| crystal | space group | case | theory | remark | result |
|---|---|---|---|---|---|
| m-HfO<sub>2</sub> | - | complex of Al replacing Hf and N replacing O | HSE06 | Al_Hf–N_O(+4) has rearranged away from the named sites; the host may rearrange around Al_Hf(+1); the host may rearrange around N_O(+6); N_O(+6) may not be converged | E<sub>b</sub> (Fermi level at the host's own trapped hole's level, > 0 is attractive) 2.33 eV |
| β-Si<sub>3</sub>N<sub>4</sub> | - | complex of P replacing Si and Ti replacing Si | HSE06 | some electrons of P_Si–Ti_Si(-5) may be the host's own; P_Si–Ti_Si(-5) may not be converged; some electrons of P_Si(-3) may be the host's own | E<sub>b</sub> ((P<sub>Si</sub>-Ti<sub>Si</sub>)[5−] formed from P<sub>Si</sub>[3−] + Ti<sub>Si</sub>[2−], > 0 is attractive) -1.14 eV |
| α-quartz GeO<sub>2</sub> | P3<sub>1</sub>21, #152 | complex of Y replacing Ge and a vacant O site | PBE0 | Y_Ge can rearrange into a lower defect | E<sub>b</sub> ((Y<sub>Ge</sub>-Va<sub>O</sub>)[+] formed from Y<sub>Ge</sub>[−] + Va<sub>O</sub>[2+], > 0 is attractive) 2.68 eV |
| cuprite Cu<sub>2</sub>O | - | complex of Mg replacing Cu and Zn replacing Cu | HSE06 | the host may rearrange around Mg_Cu–Zn_Cu(0); the host may rearrange around Mg_Cu(-1) | E<sub>b</sub> (n-type limit, E<sub>F</sub> = E<sub>c</sub>, > 0 is attractive) 1.09 eV |